layered perovskite neodymium dititanate / HSEsol (remark: of the electrons alone, at long wavelengths) / refr. index: 2.18 / n_max − n_min: 0.0906
I₃TeTl (P1, no. 1) / perturbation theory (r²SCAN) / ε_inf specified in the AMSET settings: 7.3
Ru₅Si₂ZnZr₂ (P4/mbm, no. 127) / DFT (r2SCAN) / DOS(EF): 0.48 per eV per atom
B20 AlPt / DFT (r2SCAN) (remark: metallic, and in good metals electrons carry most of the heat) / κe (Wiedemann–Franz, 300 K): 32 W m-1 K-1 / Pugh's ratio B/G: 2.44 / longitudinal wave speed cL: 4.98 km s⁻¹ / speed of sound (transverse waves): 2.56 km s⁻¹ / average sound speed v_avg: 2.87 km s⁻¹ / characteristic Debye temperature Θ: 351 K / κL,min: 0.95 W m-1 K-1
tetragonal Ba₂TiSi₂O₈ (100)/cubic Si (111) heterojunction / r²SCAN+rVV10 with HSE06 band edges / VBO (Ba₂TiSi₂O₈ − Si): -3.84 eV / CBO (Ba₂TiSi₂O₈ − Si): 0.903 eV
Sc2O3 (R-3c), no spin / r²SCAN+U / density: 3.92 g/cc; vs measured: Sc2O3 (body-centred cubic, Ia-3): density = 3.864 g/cm³
CaPbScIn (F-43m) / PET-OMAD-S (machine-learned potential) / minimum optical phonon frequency ω_min at the Γ point (imaginary modes negative): 95.46 cm⁻¹
AgK₂LiTe₂ (Ibam, no. 72) / r²SCAN+rVV10 / distance to the convex hull: 6 meV atom⁻¹ / cohesive energy of the solid: 2.94 eV atom⁻¹ / density: 4.20 g/cc / formation energy with SOC: -0.989 eV atom⁻¹